First-principles data

compound & symmetry & case & theory & result \\
\hline
C₁₂H₁₀Li₂O₆ & C2/c, No. 15 & - & r²SCAN+rVV10 & mean Bader basin volume (Li) 3.1 Å³; mean Bader basin volume (H) 4.7 Å³; mean Bader basin volume (C) 10.0 Å³; mean Bader basin volume (O) 18.0 Å³ \\
Ta₂NbC₃ & Immm, No. 71 & (101) surface, top layer TaC, then NbC & DFT-r2SCAN & surface energy 2.55 J/m² \\